Calculated properties

zinc-blende InAs (F-43m), In 3d core level, reference: indium, in space group 139 by DFT (r2SCAN) -> E_B referred to the valence-band maximum (VBM) 443.91 eV, core-level shift 0.01 eV, initial-state contribution to the binding energy shift -0.48 eV, final-state contribution to the core-level shift 0.49 eV
SnWO4 (Pnna), O 1s core level by hybrid DFT (HSE06) -> E_B referred to the valence-band maximum (VBM) 528.35 eV
stannite HgCu₂SiTe₄ (I4̄2m, #121), Si 2p3/2 by hybrid DFT (HSE06) -> E_B referred to the valence-band maximum (VBM) 100.34 eV
Sb₂TeSe₂ (R3m, #160), Sb 3d, reference: antimony, in space group 166 by DFT (r2SCAN) -> E_B referred to the valence-band maximum (VBM) 528.69 eV, core-level shift 0.49 eV, initial-state contribution to the binding energy shift 0.13 eV, final-state contribution to the core-level shift 0.35 eV
wolframite-type nickel molybdate (P2/c, #13), Ni 2p3/2 by r²SCAN+U -> E_B referred to the valence-band maximum (VBM) 856.14 eV
Cu2Ga2SeS3 (C2), Ga 2p3/2 core level by hybrid DFT (HSE06) -> E_B referred to the valence-band maximum (VBM) 1114.29 eV
SrNiO3 (P63mc), O 1s core level by hybrid DFT (HSE06) -> E_B referred to the valence-band maximum (VBM) 526.46 eV